Computed values

Sr2Br3Cl in P-4m2 was studied in DFT-PBEsol, where its one-third of the trace of the high-frequency dielectric tensor equals 3.329, its directionally averaged linear coefficient of thermal expansion (CTE) at 300 K equals 25.47 10⁻⁶/K, its macroscopic Grüneisen parameter at 300 K equals 1.956, its C<sub>P</sub>(T = 300 K) equals 153.00 J/(mol K), its entropy (298.15 K) equals 270.06 J/(mol K) and its mean long-wavelength refractive index equals 1.825.
Ca5Ni3 in I4/mcm was studied in DFT-r2SCAN, where its E_above_hull equals 93 meV/atom, its E<sub>coh</sub> per atom equals 3.05 eV per atom, its density of states at the Fermi energy equals 0.61 per eV per atom, its bare linear specific-heat coefficient γ<sub>b</sub> equals 11.44 mJ/(mol K²) and its theoretical density equals 3.17 g/cm^3.
ThCr2Si2-type SmCo2Si2 was studied in DFT-r2SCAN, where its E_above_hull equals 0.0 meV/atom, its density of states at the Fermi energy equals 0.46 per eV per atom, its bare linear specific-heat coefficient γ<sub>b</sub> equals 5.40 mJ/(mol K²) and its theoretical density equals 7.23 g/cm^3.
Sc<sub>4</sub>CuC<sub>2</sub> in Cmcm, #63 was studied in DFT-r2SCAN, where its E_above_hull equals 99 meV/atom, its E<sub>coh</sub> per atom equals 5.47 eV per atom, its density of states at the Fermi energy equals 0.48 per eV per atom, its bare linear specific-heat coefficient γ<sub>b</sub> equals 7.98 mJ/(mol K²) and its theoretical density equals 3.95 g/cm^3.
Within DFT-r2SCAN, MgPdIn3 in P21/c is found to have an E_above_hull of 27 meV/atom, an E<sub>coh</sub> per atom of 2.93 eV per atom, a density of states at the Fermi energy of 0.39 per eV per atom, a bare linear specific-heat coefficient γ<sub>b</sub> of 4.60 mJ/(mol K²) and a theoretical density of 7.48 g/cm^3.
Sc4As3Sb in Cmmm was studied in PET-OMAD-S (machine-learned potential), where its min. optical phonon freq. at Γ (imag. as negative) equals 90.00 1/cm, its directionally averaged linear coefficient of thermal expansion (CTE) at 300 K equals 11.54 10⁻⁶/K, its macroscopic Grüneisen parameter at 300 K equals 1.511, its C<sub>P</sub>(T = 300 K) equals 190.08 J/(mol K) and its entropy (298.15 K) equals 250.64 J/(mol K).
Within r2SCAN+rVV10, Hf<sub>3</sub>NbSe<sub>8</sub> in R-3m, #166 is found to have an E_above_hull of 51 meV/atom, an E<sub>coh</sub> per atom of 5.40 eV per atom, a density of states at the Fermi energy of 0.19 per eV per atom, a bare linear specific-heat coefficient γ<sub>b</sub> of 5.4 mJ/(mol K²), a theoretical density of 6.96 g/cm^3 and an E<sub>form</sub> (SOC) of -1.359 eV per atom.
In the lab, FeNi2 (awaruite, Pm-3m) shows a density of 8.1 g/cm³ (natural mineral, specific gravity, minor Co, S and SiO2). FeNi<sub>2</sub> in Cm, #8 was studied in DFT-r2SCAN, where its E_above_hull equals 92 meV/atom, its E<sub>coh</sub> per atom equals 4.69 eV per atom, its density of states at the Fermi energy equals 0.79 per eV per atom, its bare linear specific-heat coefficient γ<sub>b</sub> equals 5.61 mJ/(mol K²) and its theoretical density equals 8.74 g/cm^3.